Computed values

Ag$_2$Zr(SeO$_3$)$_2$F$_2$(021) (space group Cmce, #64) / r²SCAN / surface energy: 0.32 J/m2
NdFeRu (space group Imma), (001) surface / r²SCAN / surface energy: 1.55 J/m2
Tm$_2$Te$_3$(001) (space group Fddd, #70) / r²SCAN / surface energy: 0.41 J/m2
CoSi (space group P21/c), (10-1) surface, no spin / r²SCAN / surface energy: 1.98 J/m2
TaTe5 (space group Cmcm), (041) surface / r2SCAN+rVV10 / surface energy: 0.19 J/m2
(103) GaMn<sub>2</sub>YGe surface (space group I4mm) / r²SCAN / surface energy: 1.22 J/m2
KCd$_2$Zn$_2$As$_3$(11$\bar{2}$0) (space group R$\bar{3}$m, #166), 10.5 Å thick / r2SCAN+SOC (remark: doubtful: it includes the strain energy of another functional's geometry) / surface energy: 0.49 J/m2
SrCaPb$_6$(113) (space group P4/mmm, #123) / r²SCAN / surface energy: 0.50 J/m2
Ni$_2$V$_2$O$_7$(010) (space group C2/m, #12), outermost layer Ni, subsurface 2 O / r2SCAN+U / surface energy: 0.70 J/m2
CaPd3Si2 (space group C2/m), (201) surface / r²SCAN / surface energy: 1.33 J/m2
BaPt$_3$As(100) (space group Cmcm, #63), 12.7 Å thick / HSE (remark: doubtful: it includes the strain energy of another functional's geometry) / surface energy: 0.82 J/m2
CaPt$_6$Ga$_4$(11$\bar{2}$2) (space group P$\bar{6}$m2, #187) / r²SCAN / surface energy: 1.37 J/m2